First-principles data

Within GGA-PBEsol, Rh (Fm-3m) is found to have a unit cell volume (4 atoms) of 54.01 Å³ and a volume per atom of 13.50 Å³.
rhombohedral NaPrTe2 (R-3m) was studied in r2SCAN+rVV10, where its unit cell volume (hexagonal axes) equals 399.6 Å³ and its number of atoms in the cell equals 12.
Within GGA-PBEsol, cubic TlZnF3 (Pm-3m) is found to have a unit cell volume of 69.68 Å³ and a number of formula units Z of 1.
Within GGA-PBE, tetragonal HfMoSe5 (I4mm) is found to have a unit cell volume of 569.0 Å³ and a number of atoms in the cell of 14.